Calculated properties

r²SCANh gives Cs2USe4 in I4/mmm a unit-cell volume (14 atoms) of 527.5 Å³.
r²SCAN predicts that Ag2Mg6La in P4/mmm, no. 123 has a unit cell volume of 210.5 Å³, a number of atoms in the cell of 9 and a volume per atom of 23.39 Å³.
PBE+U gives Fe6PtO8 in C2/m a volume of the conventional unit cell (Z = 2) of 439.5 Å³ and a volume per atom of 14.65 Å³.
MACE-MPA-0 (machine-learned potential) predicts that TiNbAl in P63/mmc has a volume of the conventional unit cell (Z = 2) of 100.9 Å³ and a volume per atom of 16.81 Å³.
HSE gives Cu2K3F7 in Immm, no. 71 a volume of the conventional unit cell of 355.2 Å³ and a number of formula units Z of 2.
r²SCAN gives Sr3Ni2O5 in Immm a conventional cell volume of 273.0 Å³ and a number of atoms in the cell of 20.
r²SCAN predicts that NiHfP in P63/mmc, no. 194 has a cell volume V (6 atoms) of 86.04 Å³ and a volume per atom of 14.34 Å³.
r²SCAN predicts that CuAl4Sb3Te2 in I-4m2 has a volume of the unit cell (20 atoms) of 573.0 Å³ and a volume per atom of 28.65 Å³.
HSE predicts that RhIr3Mn2Ta2 in Fmmm, no. 69 has a unit cell volume of 480.2 Å³ and a number of atoms in the cell of 32.
MACE-MPA-0 (machine-learned potential) gives NiY5Se4 in I4/m, no. 87 a cell volume V of 484.4 Å³ and a number of atoms in the cell of 20.
r²SCAN predicts that ScSrCl5 in P-1, no. 2 has a unit cell volume (14 atoms) of 403.2 Å³.
EAM (force field) predicts that AgTa3 in Cmmm, no. 65 (remark: doubtful: it relaxed to a cell whose proportions differ from the given one's by over 8%) has a volume of the conventional unit cell (Z = 2) of 145.9 Å³.
r²SCAN predicts that LaYTa2O8 in P2 has a unit cell volume (12 atoms) of 156.9 Å³.
HSE gives AgRbS3 in C2/c, no. 15 a cell volume V (Z = 4) of 591.7 Å³.
vdW-DF2 gives WMoGeSi in Pmm2 a volume of the unit cell of 67.19 Å³ and a number of atoms in the cell of 4.
PET-OMAD-S (machine-learned potential) gives Ag2ZnY3 in P-3m1, no. 164 a conventional cell volume of 135.7 Å³ and a number of formula units Z of 1.
r²SCAN gives LaPt2Al4 in Pnma a unit cell volume (Z = 4) of 524.7 Å³.
LDA predicts that AgCdAsO4 in Cmcm, no. 63 has a cell volume V of 361.8 Å³, a number of formula units Z of 4 and a volume per atom of 12.92 Å³.
HSE gives LiGe2N3 in Cmc21, no. 36 a unit cell volume (Z = 4) of 264.7 Å³ and a volume per atom of 11.03 Å³.
r²SCAN gives RuCu2O6 in P1, no. 1 a volume of the unit cell (54 atoms) of 628.0 Å³.
optB88-vdW gives ZrLi4S4 in I-42m, no. 121 a cell volume of 395.8 Å³, a number of atoms in the cell of 18 and a volume per atom of 21.99 Å³.
EAM (force field) predicts that Pt4Co2Fe in R-3m, no. 166 has a cell volume V (hexagonal axes) of 276.7 Å³ and a number of formula units Z of 3.
LDA gives ordered In0.25Ga0.5Al0.25Sb0.5As0.5 in Cm, no. 8 a volume of the unit cell (16 atoms) of 419.3 Å³.
PET-MAD-S 1.6 (machine-learned potential) gives ZrHf4C4N in Imm2, no. 44 a unit cell volume of 249.2 Å³ and a number of atoms in the cell of 20.
GGA-PBE gives cassiterite (SnO2) a unit cell volume (6 atoms) of 75.71 Å³ and a volume per atom of 12.62 Å³.
PBE+U gives Fe3MnTl4O8 in C2/m, no. 12 a cell volume of 477.1 Å³ and a number of atoms in the cell of 32.
SevenNet-l3i5 (machine-learned potential) gives Sc2Te3 in R-3, no. 148 a conventional cell volume (hexagonal axes, 30 atoms) of 916.5 Å³.
HSE predicts that GaCuTe2 in P-4m2, no. 115 has a volume of the conventional unit cell (Z = 1) of 110.4 Å³ and a volume per atom of 27.60 Å³.
r²SCAN predicts that SrNi2PtO6 in C2 has a unit cell volume (20 atoms) of 261.4 Å³.
r²SCAN predicts that Au2Pt2Mo in P-3m1, no. 164 has a unit cell volume (Z = 1) of 81.21 Å³ and a volume per atom of 16.24 Å³.
WC predicts that Sc5Sb4S in I4/m, no. 87 has a conventional cell volume of 463.1 Å³, a number of atoms in the cell of 20 and a volume per atom of 23.15 Å³.
GGA-PBEsol gives Sn3Cu2GeTe6 in C2/m, no. 12 a conventional cell volume of 611.6 Å³ and a number of formula units Z of 2.